DFT results

DFT-PBEsol predicts that MnCoPd3Ni3 (P-4m2) (remark: another spin order may be lower) has a magnetic moment of 8.42 μB/formula unit.